DFT results

zinc(II) bromide (ZnBr2) (I4_1/acd, tetragonal), neutral V_{Br}, under bromine-rich conditions, 16d position at fractional coordinates 0, 0.25, 0.0 / r2SCAN+rVV10 / energy of formation with atoms fixed at their unrelaxed positions: 3.67 eV / total magnetic moment change ΔM: 1 μ_B
LHO (La2Hf2O7) (P2_1, monoclinic), neutral V_{La}, Wyckoff position 2a at (0.23, 0.45, 0.41), La-rich limit / r2SCAN / energy of formation with atoms fixed at their unrelaxed positions: 15.28 eV / total magnetic moment change ΔM: 1 μ_B